{"compound": "Al8Ge", "space_group": "I4/mmm", "method": "PET-MAD-S 1.6 (machine-learned potential)", "unit-cell volume (18 atoms) [Å³]": 290.8, "volume per atom [Å³]": 16.16}
{"compound": "TaCoNiCu", "space_group": "Pmmm", "method": "mBEEF", "unit-cell volume (Z = 1) [Å³]": 48.35, "volume per atom [Å³]": 12.09}
{"compound": "Er4UC4", "space_group": "C2/m", "method": "r²SCAN", "unit-cell volume (Z = 2) [Å³]": 314.5}
{"compound": "AlV2", "space_group": "I4/mmm", "method": "PET-MAD-S 1.6 (machine-learned potential)", "unit-cell volume (6 atoms) [Å³]": 84.39}
{"compound": "Ru4Zn3Sn", "space_group": "I4/mmm", "method": "r²SCAN", "unit-cell volume [Å³]": 226.5, "number of atoms in the cell": 16}
{"compound": "V3CrPt4", "space_group": "I4/mmm", "method": "PET-OMat-S (machine-learned potential)", "unit-cell volume (16 atoms) [Å³]": 227.6}
{"compound": "AgAu2Ba8Pd", "space_group": "P2/m", "method": "r²SCAN", "unit-cell volume (Z = 1) [Å³]": 585.4, "volume per atom [Å³]": 48.78}
{"compound": "COTe", "space_group": "R3m", "method": "r²SCAN+D3(BJ)", "unit-cell volume (hexagonal axes) [Å³]": 247.1, "number of formula units Z": 3}
{"compound": "inverse spinel FeNi2S4", "space_group": "Imma", "method": "r²SCAN", "unit-cell volume (Z = 4) [Å³]": 412.2, "volume per atom [Å³]": 14.72}
{"compound": "Ga5PdSc", "space_group": "P4/mmm", "method": "HSE06", "unit-cell volume (Z = 1) [Å³]": 121.4}
{"compound": "AlMg2Pt", "space_group": "P6_3/mmc", "method": "r²SCAN", "unit-cell volume [Å³]": 141.1, "number of formula units Z": 2}
{"compound": "2H-GaP", "method": "LDA", "unit-cell volume (4 atoms) [Å³]": 80.24}